DFT-r2SCAN gives SrPt3Au9 (C2/m) a principal EFG component V$_{zz}$ at the Sr site of 2.59 ×10²¹ V/m², a η$_{Q}$(Sr) of 0.30, a Sr quadrupolar coupling constant C$_{Q}$ (absolute value) of 19.1 MHz and a highest NQR transition frequency for Sr of 3.17 MHz.

DFT-HSE06 predicts that the copper silicide Cu$_{3}$Si$_{2}$ (R-3m) has a DOS near E$_{F}$ (about ±0.2 eV) of 0.221 states/eV per atom.

SCAN predicts that intermetallic ZrVRu$_{2}$ (Fm-3m) has a volume of 15 A^3/atom.

DFT-r2SCAN predicts that intermetallic CoNi$_{2}$ (I4/mmm) has a bulk modulus B of 224 GPa.

r2SCAN+rVV10 predicts that magnesium gallium selenide (R-3m) (T = 600 K) has a median v$_{g}$ (heat carriers, lowest-κ direction) of 1.6 km s⁻¹ and a median relaxation time of heat-carrying phonons along the lowest-κ direction of 53 ps.

DFT-r2SCAN predicts that HfTaO3N (P21) (at 600 K) has a frequency at which the normalised accumulated lattice thermal conductivity reaches 50% of 76 cm-1 and a frequency at which the normalised accumulated lattice thermal conductivity reaches 90% of 229 cm-1.

DFT-r2SCAN gives Y2WO6 (P2/c) (at 600 K) a third- to second-order force ratio F$_{3}$/F$_{2}$ in percent at classical thermal displacements of 19, a % of heat-carrying phonon scattering from 4ph processes of 6 and a coherences' conductivity κ$_{C}$ as a percentage of total lattice thermal conductivity of 28.

r2SCAN with HSE06 band edges gives a-ZrO$_{2}$ with an AuSb overlayer (remark: a learned potential made the glass; doubtful) a p-SBH of 3.226 eV.

r2SCAN+rVV10 predicts that amorphous Al90Si10 oxynitride with 27% N (remark: a learned potential made the glass) has an isochoric specific heat capacity from harmonic phonons at 100 K of 0.208 J/(g K), an isochoric specific heat capacity from harmonic phonons at 150 K of 0.379 J/(g K), an isochoric specific heat capacity from harmonic phonons at 200 K of 0.534 J/(g K), an isochoric specific heat capacity from harmonic phonons at 250 K of 0.664 J/(g K), an isochoric specific heat capacity from harmonic phonons at 300 K of 0.768 J/(g K) and an isochoric specific heat capacity from harmonic phonons at 400 K of 0.915 J/(g K).

DFT-r2SCAN predicts that the ytterbium nickel indium germanide Yb$_{7}$Ni$_{4}$InGe$_{12}$ (P4/m) has a principal EFG component V$_{zz}$ at the Ni site of -2.78 ×10²¹ V/m², a η$_{Q}$(Ni) of 0.43, a Ni quadrupolar coupling constant C$_{Q}$ (absolute value) of 10.9 MHz, a highest NQR transition frequency for Ni of 5.61 MHz, a principal EFG component V$_{zz}$ at the In site of -9.09 ×10²¹ V/m² and a η$_{Q}$(In) of 0.00.

MGGAC gives AlInPSb (Pmc2$_{1}$) a computed bandgap of 1.5 eV.

DFT-r2SCAN predicts that the calcium silver selenide CaAg$_{2}$Se$_{2}$ (P-3m1) (remark: without LO-TO splitting) has a highest Γ-point phonon frequency of 191 cm-1.

r2SCAN+rVV10 gives I$_{2}$K$_{4}$O (I4/mmm) an electron band mass of 0.37 m_e.

DFT-r2SCAN predicts that the zinc scandium oxide ZnSc$_{2}$O$_{4}$ (Fd-3m) has a ΔE$_{f}$ of -3.2 eV/atom.

EAM (force field) predicts that intermetallic Ta$_{2}$WMo (P4/mmm) has a bulk modulus B of 229 GPa.

DFT-r2SCAN predicts that the scandium hafnium arsenide Sc$_{2}$HfAs$_{2}$ (P4/mbm) has an occupation n_4p per As atom of 3.9 and a mean energy of the filled arsenic 4p states measured from the Fermi level of -3.82 eV.